Task: estimate the DFT (r2SCAN) result for tetragonal ZnNa$_{2}$GeSe$_{4}$ (I-4).
Answer: theoretical electronic band gap 2.2 eV

Q: What does DFT (r2SCAN) give for triclinic MnSr$_{2}$N$_{3}$ (P-1) (temp. 300 K)?
A: The median MFP of heat-carrying phonons is 31 nm, the κ-weighted median phonon speed is 3.0 km s⁻¹ and the median phonon lifetime (heat-carrying modes) is 8.8 ps.

Q: What does r²SCAN+D4 give for TiW5 (Cmmm)?
A: The modulus of elasticity in shear is 113 GPa and the modulus of elasticity is 300 GPa.

Task: estimate the r²SCAN+rVV10 result for monoclinic C$_{13}$H$_{11}$BrN$_{2}$O$_{3}$S (P2$_{1}$).
Answer: d$_{NN}$(O–S) 1.44 angstrom and d$_{NN}$(C–Br) 1.90 angstrom

Task: estimate the MACE-MPA-0 (machine-learned potential) result for monoclinic AlIn$_{2}$ScN$_{4}$ (P2/m).
Answer: enthalpy of formation -0.6 eV atom⁻¹

Task: estimate the r²SCAN+U+rVV10 result for Cr2O5 (Pmmn).
Answer: average Cr Bader charge 2.15 e and average O Bader charge -0.86 e

Q: What does r²SCAN+rVV10 with HSE06 band edges give for Pnma BiCuS$_{2}$ (001) on top of Pnnm In$_{4}$Se$_{3}$ (010)?
A: The VBO (film − the substrate) is -0.83 eV.

Task: estimate the the study of doping limits (r²SCAN, against HSE06's band edges) result for rhombohedral InSc$_{3}$S$_{6}$ (R3).
Answer: n-type dopability limit below the conduction-band minimum (CBM) 0.10 eV, p-type doping limit above the VBM 0.70 eV and larger of the doping-limit offsets E$_{C}$ − E$_{lim}$(n) and E$_{lim}$(p) − E$_{V}$ 0.70 eV

Q: What does r²SCAN with spin–orbit coupling give for holes in monoclinic K$_{2}$CdN$_{12}$ (C2/m)?
A: The peak τ-scaled power factor σS²/τ at 300 K is 15 ×10¹⁰ W/(m K² s), the peak τ-scaled power factor σS²/τ at 600 K is 22 ×10¹⁰ W/(m K² s) and the peak τ-scaled power factor σS²/τ at 900 K is 24 ×10¹⁰ W/(m K² s).

Q: What does DFT (r2SCAN) give for monoclinic Sn$_{2}$Au$_{2}$Pd$_{3}$ (C2/m)?
A: The elastic stiffness constant C$_{11}$ is 159 GPa, the elastic stiffness constant C$_{12}$ is 136 GPa, the elastic stiffness constant C$_{13}$ is 110 GPa, the elastic stiffness constant C$_{22}$ is 161 GPa, the elastic stiffness constant C$_{23}$ is 89.9 GPa and the elastic stiffness constant C$_{33}$ is 173 GPa.

Q: What does DFT (r2SCAN) give for Zr6AgTe2 (P-62m)?
A: The reflectance at 450 nm is 50 %, the reflectance at 550 nm is 55 %, the reflectance at 633 nm is 54 % and the reflectance at 650 nm is 55 %.

Task: estimate the r²SCAN+rVV10 result for OsOCl4 (I4/m).
Answer: unsigned on-site spin magnetic moment (Os, w/ SOC) 0.54 μB

Q: What does HSE06 with spin–orbit coupling give for n-type carriers in triclinic SrS$_{2}$O$_{7}$ (P-1)?
A: The peak τ-scaled power factor σS²/τ at 300 K is 3.2 ×10¹⁰ W/(m K² s), the peak τ-scaled power factor σS²/τ at 600 K is 9.2 ×10¹⁰ W/(m K² s) and the peak τ-scaled power factor σS²/τ at 900 K is 16 ×10¹⁰ W/(m K² s).

Q: What does r²SCAN+D4 give for the (110) surface of BaSiF6 (Fm-3m) (9.0 Å film)?
A: The surface electron affinity (EA) is 1.8 eV.

Q: What does DFT (r2SCAN) give for orthorhombic Cu$_{5}$Pd$_{4}$ (Immm)?
A: The L* is 82, the color coordinate a* is 2, the CIELAB b* is 5 and the chroma (C*$_{ab}$) is 5.

Q: What does r²SCAN with spin–orbit coupling give for monoclinic HgAg$_{2}$SiTeSe$_{3}$ (Cm)?
A: The r2SCAN gap with SOC is 0.31 eV.

Task: estimate the DFT (r2SCAN) result for a (100)-oriented Tb4FeGa12 surface (Im-3m) (top layer FeGa8, then Ga).
Answer: vacuum work function 4.2 eV

Task: estimate the DFT (r2SCAN) result for hexagonal Sn$_{2}$Hf$_{6}$P (P-62m).
Answer: elastic stiffness constant C$_{11}$ 226 GPa, elastic stiffness constant C$_{12}$ 79.4 GPa, elastic stiffness constant C$_{13}$ 107 GPa, elastic stiffness constant C$_{33}$ 169 GPa and elastic stiffness constant C$_{44}$ 85.8 GPa

Task: estimate the hybrid DFT (HSE06) result for Sn on As's site in RhAs2 (P21/c) (site 4e at 0.34 0.63 0.13).
Answer: charge-state transition level (0/1-) referenced to the VBM 0.00 eV and charge-state transition level (0/1-) under the CBM 0.72 eV

Q: What does DFT (r2SCAN) give for Ba3InSn8 (P3m1)?
A: The D(E$_{F}$) is 0.33 per eV per atom.

Q: What does DFT (r2SCAN) give for the tetragonal Zn$_{2}$Hg$_{2}$Ag$_{3}$ (107) surface (I4/mmm)?
A: The vacuum work function is 4.4 eV.

Task: estimate the r²SCAN+rVV10 result for a-Te-Sb-P (34 at.% Sb and 14 at.% P, balance Te) (remark: a learned potential made the glass; this method failed its lab check; its conductivities tend to be low).
Answer: harmonic (Allen-Feldman) thermal conductivity at 100 K 0.154 W/(m K), harmonic (Allen-Feldman) thermal conductivity at 150 K 0.161 W/(m K), harmonic (Allen-Feldman) thermal conductivity at 200 K 0.163 W/(m K), harmonic (Allen-Feldman) thermal conductivity at 250 K 0.164 W/(m K), harmonic (Allen-Feldman) thermal conductivity at 400 K 0.166 W/(m K) and harmonic (Allen-Feldman) thermal conductivity at 500 K 0.166 W/(m K)

Task: estimate the r²SCAN+rVV10 result for Pm-3m NdB$_{6}$ (111)/Fm-3m Cu (100), lattice match 3.
Answer: interfacial work of separation 2.33 J m-2, shortest interfacial contact distance 2.02 angstrom and Φ(film) − Φ(substrate) -0.521 eV

Q: What does DFT (r2SCAN) give for fluorite-type Al$_{2}$Pt?
A: The Pt 5d partial density of states at the Fermi level per eV per Pt atom is 0.18 and the Al 3p partial density of states at the Fermi level per eV per Al atom is 0.38.

Task: estimate the PET-OMat-S+D3(BJ) (machine-learned potential) result for BiInCl6 (R-3).
Answer: G$_{VRH}$ 15.17 GPa, Young's modulus (Voigt–Reuss–Hill average) 38.54 GPa, elastic tensor component C$_{11}$ 45.91 GPa, elastic tensor component C$_{12}$ 14.54 GPa, elastic tensor component C$_{13}$ 21.23 GPa and elastic tensor component C$_{33}$ 46.20 GPa

Task: estimate the r²SCAN+rVV10 result for cubic AmRbFr$_{2}$Cl$_{6}$ (Fm-3m).
Answer: average volume per atom 38 Å3/atom

Task: estimate the B3LYP result for tetragonal AlKTe$_{2}$ (I4/mcm).
Answer: net magnetic moment μ 0.0 μ_B/atom

Q: What does DFT (PBEsol) give for trigonal MgCa$_{2}$Te$_{3}$ (P-3m1)?
A: The theoretical electronic band gap is 1.5 eV.

Task: estimate the r²SCAN+U+rVV10 result for MnFeCl6 (C2/m).
Answer: electron effective mass along an axis tilted 5 degrees from [101] 0.93 mₑ, effective mass of electrons along the crystallographic b axis 5.5 mₑ and electron effective mass along an axis tilted 5 degrees from [10−1] 19 mₑ

Task: estimate the DFT (PBEsol) result for tetragonal Ni$_{4}$Ru$_{3}$Co (P4/mmm) (with the lattice vectors of CoPt$_{3}$Ni$_{4}$).
Answer: average DOS within approximately ±0.2 eV of the Fermi level 1.588 states/eV per atom, spin polarization around the Fermi energy -26.36 % and max. atomic spin moment m$_{s}$ 1.834 μB

Q: What does HSE06 with spin–orbit coupling give for n-type carriers in rosenhahnite (Ca$_{3}$Si$_{3}$O$_{10}$H$_{2}$)?
A: The thermopower at 600 K for a doping level of 1e+18 cm⁻³ is -487 uV/K, the thermopower at 600 K for a doping level of 1e+19 cm⁻³ is -292 uV/K and the thermopower at 600 K for a doping level of 1e+20 cm⁻³ is -119 uV/K.

Task: estimate the EV93 result for tetragonal GaAuSe$_{2}$ (P4$_{2}$/m).
Answer: one-third of the trace of the high-frequency dielectric tensor 4.399, zero-frequency electronic refractive index (directional average) 2.097 and signed birefringence (n$_{ε}$ − n$_{ω}$) 0.104